Compound & Space group & Method & Result \\
\hline
ZrZn7 & Fm-3m & GAM & conventional cell volume 547.2 Å³; number of atoms in the cell 32 \\
orthorhombic Pb24O23S & Amm2 & HSE06+D3 & volume of the unit cell 1879 Å³; number of atoms in the cell 96 \\
orthorhombic Si4CN3 & Cmmm & PET-MAD-S 1.6 (machine-learned potential) & conventional cell volume (Z = 2) 143.6 Å³ \\
monoclinic RuPdNi2Ge4 & Pm & SevenNet-0 (machine-learned potential) & volume of the conventional unit cell (Z = 1) 118.8 Å³ \\
bcc potassium & - & r2SCAN+D3 & unit cell volume (2 atoms) 148.2 Å³; volume per atom 74.11 Å³ \\
trigonal Tl2Pd3PtTe6 & P-3m1 & r2SCAN+rVV10 & cell volume V (Z = 1) 315.8 Å³ \\
rhombohedral MgCN2 (magnesium cyanamide) & R-3m & PBEsol & unit cell volume (hexagonal axes, Z = 3) 130.3 Å³; volume per atom 10.86 Å³ \\
trigonal NbWS2Se2 & P-3m1 & LDA & unit cell volume 227.8 Å³; number of atoms in the cell 12 \\
monoclinic Li2HgSiS3Se & Cc & PBEsol & volume of the conventional unit cell (Z = 4) 684.0 Å³ \\
tetragonal dimolybdenum nitride & - & r2SCAN+rVV10 & conventional cell volume (12 atoms) 142.6 Å³; volume per atom 11.88 Å³ \\
NpO3 & C2/m & r2SCAN & unit cell volume 108.2 Å³; number of formula units Z 2 \\
orthorhombic CsSmCdSe3 & Cmcm & revTPSS & conventional cell volume (Z = 4) 784.6 Å³; volume per atom 32.69 Å³ \\
monoclinic TlNbO4 & P2/c & r2SCAN & volume of the conventional unit cell 154.2 Å³; number of atoms in the cell 12 \\
tetragonal YB4 (yttrium tetraboride) & P4/mbm & r2SCAN+rVV10 & volume of the conventional unit cell (Z = 4) 201.8 Å³ \\
monoclinic WMo3P6As2 & Cm & HSE06 & unit cell volume (24 atoms) 359.1 Å³; volume per atom 14.96 Å³ \\
monoclinic Zr4Zn2S & C2/m & PBEsol & volume of the unit cell 263.1 Å³; number of atoms in the cell 14 \\
tetragonal HfFeCoSi & P4222 & PBEsol & unit cell volume 202.5 Å³; number of atoms in the cell 16; volume per atom 12.66 Å³ \\
GaAl4Sb5 & R3m & r2SCAN+rVV10 & unit-cell volume (hexagonal axes) 871.2 Å³; number of formula units Z 3; volume per atom 29.04 Å³ \\
CrPt6P & P4/mmm & PET-OMat-S (machine-learned potential) & volume of the conventional unit cell (Z = 1) 120.8 Å³; volume per atom 15.11 Å³ \\
trigonal Sn2S3Te & P-3m1 & SevenNet-0+D3(BJ) (machine-learned potential) & unit cell volume (12 atoms) 286.2 Å³; volume per atom 23.85 Å³ \\
fluorite-type nickel disilicide & - & PBE & cell volume V 161.2 Å³; number of formula units Z 4; volume per atom 13.43 Å³ \\
monoclinic MnAg2 & C2/m & optPBE-vdW & unit cell volume 204.2 Å³; number of formula units Z 4 \\
TaVC2 & P4/mmm & r2SCAN & unit cell volume 40.83 Å³; number of atoms in the cell 4 \\
C2H4N2Se2 & P21/c & rVV10 & unit cell volume (20 atoms) 270.4 Å³ \\